At the WC level, intermetallic BaIn$_2$ in P6/mmm shows a cell volume V (Z = 1) of 96.97 Å³. At the r2SCAN meta-GGA level, intermetallic Sr$_3$Mg$_7$Pd$_4$ in C2/m shows a cell volume V of 657.4 Å³ and a number of formula units Z of 2. According to PET-OMat-S+D3(BJ) (machine-learned potential), AsN in Cm has a cell volume V (8 atoms) of 193.1 Å³. At the r²SCAN+rVV10 level, Ba$_2$LaAg$_5$S$_6$ (barium lanthanum silver sulfide) in C2/m shows a cell volume V (28 atoms) of 657.7 Å³. According to PET-OMat-S (machine-learned potential), intermetallic Cd$_3$Zn in Pm$\bar{3}$m has a cell volume V of 84.75 Å³ and a number of formula units Z of 1. At the HSE06 hybrid DFT level, Pb$_3$ZnSTe$_2$Se in Pm shows a cell volume V of 251.4 Å³ and a number of formula units Z of 1. At the r2SCAN meta-GGA level, La$_2$Mn$_2$C$_3$ (lanthanum manganese carbide) in C2/m shows a cell volume V (14 atoms) of 204.8 Å³. According to r²SCAN+rVV10, AgPbInCl6 in P-31c has a cell volume V (18 atoms) of 481.9 Å³. According to r²SCAN+rVV10, Sn2BiF in P-62c has a cell volume V of 708.7 Å³, a number of atoms in the cell of 24 and a volume per atom of 29.53 Å³. According to r²SCAN+U, Co$_3$(C$_2$O$_4$)(SeO$_3$)$_2$ in C2/m has a cell volume V of 418.2 Å³ and a number of atoms in the cell of 34. According to SevenNet-l3i5 (machine-learned potential), Pb$_3$Hg$_3$S$_2$Se$_4$ in Cm has a cell volume V of 791.4 Å³ and a number of atoms in the cell of 24. According to r2SCAN meta-GGA, ordered Sn$_{0.5}$Ge$_{0.25}$Si$_{0.25}$ in R3m has a cell volume V (hexagonal axes) of 337.6 Å³ and a number of atoms in the cell of 12. At the DFT-LDA level, Ga$_5$P$_2$As$_2$Sb in R3m shows a cell volume V (hexagonal axes) of 667.8 Å³ and a number of atoms in the cell of 30. At the r2SCAN meta-GGA level, MoW$_3$O$_{12}$ (molybdenum tungsten oxide) in P1 shows a cell volume V of 211.8 Å³ and a number of formula units Z of 1. At the r2SCAN meta-GGA level, CdGa$_4$As$_4$Se in R3m shows a cell volume V (hexagonal axes) of 713.9 Å³ and a number of atoms in the cell of 30. According to DFT (PBEsol), Ta$_3$Si$_4$ (tantalum silicide) in I4/mmm has a cell volume V (14 atoms) of 210.1 Å³. At the r2SCAN meta-GGA level, intermetallic Co$_2$SnPb$_3$ in Fmm2 shows a cell volume V of 480.4 Å³ and a number of formula units Z of 4. At the DFT (PBE) level, KCu4Se3 in P4/mmm shows a cell volume V of 160.5 Å³ and a number of formula units Z of 1. According to MACE-MPA-0 (machine-learned potential), intermetallic CrIrPd$_6$ in P4/mmm has a cell volume V of 120.6 Å³, a number of formula units Z of 1 and a volume per atom of 15.08 Å³. At the r2SCAN meta-GGA level, ScCr2B2 in I4/mmm shows a cell volume V of 106.4 Å³ and a number of formula units Z of 2. At the DFT (PBEsol) level, In$_2$Ga$_4$AlP$_7$ (indium gallium aluminum phosphide) in Imm2 shows a cell volume V (28 atoms) of 604.3 Å³. According to r2SCAN meta-GGA, intermetallic TaNbNi$_4$Al$_6$ in I4/mmm has a cell volume V of 319.4 Å³, a number of formula units Z of 2 and a volume per atom of 13.31 Å³. According to HISS, intermetallic BaCdAu$_2$Zn in F222 has a cell volume V (Z = 4) of 497.7 Å³ and a volume per atom of 24.89 Å³. At the r2SCAN meta-GGA level, IrAgGa4 in Cmmm shows a cell volume V (Z = 2) of 210.0 Å³.